First-principles data

Within r2SCAN+rVV10, PuTe3 in Cmcm is found to have a sliding barrier ΔE_slide of 4.06 meV/Å² and a sliding barrier ΔE_slide (larger value if there are two inequivalent gaps) of 4.06 meV/Å².
Within r2SCAN+rVV10, 2H-WTe2 is found to have a sliding barrier ΔE_slide of 4.10 meV/Å² and a sliding barrier ΔE_slide (larger value if there are two inequivalent gaps) of 4.10 meV/Å².
Within r2SCAN+D4, AlGeTe3 in P-31m is found to have a sliding barrier ΔE_slide of 1.43 meV/Å².
Within r2SCAN+rVV10, Ru2Si2O9 in Cm is found to have a sliding barrier ΔE_slide of 5.05 meV/Å².
Within r2SCAN+D4, YTe3 in Cmcm is found to have a sliding barrier ΔE_slide of 3.31 meV/Å² and a sliding barrier ΔE_slide (larger value if there are two inequivalent gaps) of 3.31 meV/Å².
Within r2SCAN+rVV10, InGaTe in R-3m is found to have a sliding barrier ΔE_slide of 2.35 meV/Å².
HfTa2Se6 in C2/m was studied in r2SCAN+D4, where its sliding barrier ΔE_slide equals 2.20 meV/Å² and its sliding barrier ΔE_slide (larger value if there are two inequivalent gaps) equals 2.20 meV/Å².
Within r2SCAN+D4, SmTe3 in Cmcm is found to have a sliding barrier ΔE_slide of 3.24 meV/Å² and a sliding barrier ΔE_slide (larger value if there are two inequivalent gaps) of 3.24 meV/Å².
Within r2SCAN+D4, 2H-MoS2 in P63/mmc is found to have a sliding barrier ΔE_slide of 2.20 meV/Å² and a sliding barrier ΔE_slide (larger value if there are two inequivalent gaps) of 2.20 meV/Å².